Simulation summary

Formula & Space group & Method & Result \\
\hline
Al5N3PAs & Imm2 & DFT-HSE06 & cell volume (Z = 2) 280.2 Å³ \\
Ag1 Cs1 Hg1 Te2 & I-4m2, No. 119 & r2SCAN+rVV10 & unit cell volume 330.7 Å³; number of formula units Z 2 \\
B1 Cr8 & Pmmm, No. 47 & DFT-r2SCAN & unit cell volume (36 atoms) 431.3 Å³ \\
Ag2 Au4 Ba1 & I4/mmm, No. 139 & DFT-r2SCAN & unit-cell volume (Z = 2) 297.4 Å³ \\
B1 Ga1 N2 & Cm, No. 8 & DFT-PBEsol & conventional cell volume (Z = 4) 134.9 Å³ \\
Mo3 Ni2 W3 & P4mm, No. 99 & r2SCAN+rVV10 & volume of the unit cell 114.4 Å³; number of formula units Z 1 \\
Hf2 S1 Se2 Te1 & Pm, No. 6 & PBE+D3(BJ) & conventional cell volume 151.4 Å³; number of formula units Z 1 \\
F6 Mg1 Ru1 & R-3, No. 148 & DFT-r2SCAN & unit cell volume (hexagonal axes) 300.5 Å³; number of formula units Z 3 \\
C1 Nb1 Si1 W1 & R3m, No. 160 & DFT-r2SCAN & unit cell volume (hexagonal axes) 163.7 Å³; number of formula units Z 3; volume per atom 13.64 Å³ \\
Cu1 Rh1 & P4/mmm, No. 123 & DFT-PBEsol & cell volume V 25.23 Å³; number of atoms in the cell 2 \\
Ca2 Li1 Na1 Sn2 Tl2 & P-4m2, No. 115 & DFT-r2SCAN & cell volume 212.4 Å³; number of atoms in the cell 8 \\
Sc2CO & R-3m & DFT-r2SCAN & unit cell volume (hexagonal axes) 327.2 Å³; number of atoms in the cell 24; volume per atom 13.63 Å³ \\